Calculated properties

1. monoclinic Nb1 S4 V1 (C2/m, no. 12): r²SCAN+D3(BJ) cell volume 443.0 Å³, number of formula units Z 4
2. MnSn2 (P4/mmm): PBEsol (remark: not the ground state) cell volume 64.73 Å³, number of atoms in the cell 3, volume per atom 21.58 Å³
3. monoclinic Ge2 Pb7 Sn3 (Cm, no. 8): r2SCAN conventional cell volume (Z = 2) 886.6 Å³, volume per atom 36.94 Å³
4. Na4MgCdCl8 (P2/m): SevenNet-l3i5 (machine-learned potential) cell volume 333.5 Å³, number of formula units Z 1
5. Pb2Mg2SSe3 (P3m1): PBEsol unit-cell volume 242.7 Å³, number of formula units Z 1
6. Hf3N (P6322): PET-MAD-S 1.6 (machine-learned potential) unit cell volume (Z = 2) 136.5 Å³, volume per atom 17.07 Å³
7. LaNdZr2O7 (Imma): r2SCAN volume of the conventional unit cell (44 atoms) 623.0 Å³
8. tetragonal Mg2 S1 Te1 (I-42d, no. 122): r²SCAN+rVV10 cell volume V 438.4 Å³, number of formula units Z 4
9. TaCrB2 (Amm2): PBEsol unit cell volume 77.68 Å³, number of atoms in the cell 8
10. orthorhombic Co4 Cu1 Ni3 (Pmmm, no. 47): LDA unit-cell volume 81.23 Å³, number of atoms in the cell 8
11. trigonal Ag2 Mg2 P4 Sr3 (P-3m1, no. 164): AM05 volume of the unit cell (11 atoms) 252.3 Å³
12. monoclinic Ca1 O4 Sn1 Zn2 (P2/m, no. 10): PBEsol unit-cell volume 96.98 Å³, number of atoms in the cell 8, volume per atom 12.12 Å³
13. hexagonal Ag2 Cs1 Pt3 (P6/mmm, no. 191): PBE cell volume V 126.6 Å³, number of formula units Z 1
14. CdZn15Ga8O16N8 (P1): B3LYP unit-cell volume (48 atoms) 589.4 Å³
15. tetragonal Sb1 Te1 Y2 (P4/mmm, no. 123): r2SCAN conventional cell volume (4 atoms) 118.3 Å³
16. tetragonal Au2 Mn2 Te1 (P4/nmm, no. 129): r²SCAN+rVV10 cell volume V 216.3 Å³, number of atoms in the cell 10